Calculated properties

orthorhombic Cs2Pd2PtSe4 in Fmmm, no. 69 | r2SCAN | effective mass of electrons: 1.14 m_0
orthorhombic V2Rh3Pd3 in Pmmm, no. 47 | r2SCAN | mean atoms-in-molecules (AIM) basin volume for V: 9.6 Å3 | mean atoms-in-molecules (AIM) basin volume for Rh: 15.6 Å3 | mean atoms-in-molecules (AIM) basin volume for Pd: 15.3 Å3
tetragonal ordered MgSn0.5Si0.5As2 in I-4, no. 82, conduction electrons | r2SCAN+SOC | (S²σ/τ)_max at T = 300 K: 10 ×10¹⁰ W/(m K² s) | (S²σ/τ)_max at T = 600 K: 36 ×10¹⁰ W/(m K² s) | (S²σ/τ)_max at T = 900 K: 63 ×10¹⁰ W/(m K² s)
monoclinic ordered ZnGe0.5Si0.5N2 in P21, no. 4, Al_Zn, site 2a at 0.41 0.5 0.88, in equilibrium with the phases into which the crystal would decompose | r2SCAN with HSE06 band edges | formation energy ΔE_f with the Fermi level at the center of the bandgap: 0.11 eV
trigonal NaCoScCl6 in P-31c, no. 163 | r2SCAN+U | E_VBM − E_VBM(opposite spin): 0.04 eV | E_CBM(opposite spin) − E_CBM: 0.65 eV
Pb8O5(PO4)2 in C2/m | r2SCAN+rVV10 | hole eff. mass (b direction): 1.5 m_0 | effective hole mass along a direction 2° from the a axis: 4.9 m_0
tetragonal Ca2Pd3AuSn4 in P-4m2, no. 115 | r2SCAN | EFG tensor eigenvalue V_zz for Ca: 0.63 ×10²¹ V/m² | EFG asymmetry parameter η at the Ca site: 0.31 | magnitude of the Ca quadrupole coupling constant: 0.618 MHz | frequency of the uppermost Ca NQR line: 0.131 MHz
Cu2Ga2Se3S in C2 | r2SCAN | energy above the hull (EAH): 4 meV atom⁻¹ | atomisation energy per atom: 3.61 eV atom⁻¹ | volumetric mass density: 5.30 g/cm³